First-principles data

| Compound | Symmetry | Theory | Principal component of the electric field gradient at the iron site [×10²¹ V/m²] | EFG asymmetry parameter η at the Fe site | Principal component of the electric field gradient at the ruthenium site [×10²¹ V/m²] | EFG asymmetry parameter η at the Ru site | Magnitude of e²qQ/h at the Ru site [MHz] | Highest-frequency Ru NQR line [MHz] |
|---|---|---|---|---|---|---|---|---|
| FeRuPt₆ | C2/m | r2SCAN meta-GGA | -1.12 | 0.39 | 3.01 | 0.67 | 33.5 | 9.36 |